{"formula": "Rb3NaV2Br9", "sg": "C2/m", "xc": "r²SCAN+U+rVV10", "theoretical direct gap E_g^dir [eV]": 0.09}
{"formula": "a-Si-Mg-B-O-N (cation ratio Si:Mg:B = 80:15:5, N/(N+O) = 0.18)", "xc": "r²SCAN with HSE06's shift", "remark": "a learned potential made the glass", "theoretical Tauc bandgap E_g [eV]": 5.606, "refractive index n at λ = 633 nm": 1.612}
{"formula": "LaMgCuP₂", "sg": "P3m1", "case": "holes", "xc": "r²SCAN + spin-orbit coupling", "remark": "The undoped crystal's own electrons and holes change the coefficient by 10 μV/K or more up to 10¹⁸ per cm³ at 600 K and up to 10¹⁹ at 900 K, and the second set's often at heavier doping and lower temperature too. Those values hang on the gap, and on giving electrons and holes the same relaxation time. r2SCAN usually makes a gap too narrow. HSE06 gives these bands a gap of 1.03 eV", "thermopower at 900 K for a doping level of 1e+18 cm⁻³ [μV K⁻¹]": 95, "thermopower at 900 K for a doping level of 1e+19 cm⁻³ [μV K⁻¹]": 406, "thermopower at 900 K for a doping level of 1e+20 cm⁻³ [μV K⁻¹]": 275, "thermopower at 900 K for a doping level of 1e+21 cm⁻³ [μV K⁻¹]": 125}
{"formula": "zinc chromate(VI) (ZnCrO₄)", "sg": "C2/m", "xc": "r2SCAN", "r²SCAN bandgap excluding SOC [eV]": 2.45}